First-principles data

TiCoGe in P-62m, at 10 GPa / PBEsol (remark: doubtful: two programs disagree under PBEsol) / extinction coefficient at 589 nm 3.413